Calculated properties

NbVN2 (space group P-6m2) | r2SCAN | cell volume (4 atoms): 38.93 Å³
In3AlGa2S3Se3 (space group Cm) | LDA | cell volume (24 atoms): 583.7 Å³
Al5Pt (space group I4/mcm) | r2SCAN+SOC | cell volume (24 atoms): 402.5 Å³
rocksalt LaTe | WC | cell volume (8 atoms): 262.2 Å³
NNi8 (space group Fm-3m) | PBEsol | cell volume: 360.8 Å³ | number of formula units Z: 4 | volume per atom: 10.02 Å³
F6RbSb (space group R-3) | r2SCAN | cell volume (hexagonal axes): 386.9 Å³ | number of atoms in the cell: 24
BaPtCdGa2 (space group I-4m2) | r2SCAN | cell volume: 230.8 Å³ | number of formula units Z: 2
KAg2PTe4 (space group I-42m) | PBEsol | cell volume (16 atoms): 499.9 Å³ | volume per atom: 31.25 Å³
spinel CdO4Rh2 | r2SCAN+U | cell volume: 680.4 Å³ | number of formula units Z: 8
Ga2SSe2 (space group Imm2) | r2SCAN | cell volume (10 atoms): 243.1 Å³
Br4Cs2Zn (space group Pnma) | r2SCAN | cell volume: 1080 Å³ | number of atoms in the cell: 28
CuHfTi2 (space group P4/mmm) | WC | cell volume (4 atoms): 66.12 Å³